r²SCAN+D3(BJ) gives PtNb₂Se₆ (C2/m, No. 12) ((010) in-plane biaxial strain of +1.6%) a maximum distance from Se to its first-shell neighbors of 2.765 angstrom and a strain perpendicular to the (010) plane of -0.433 %.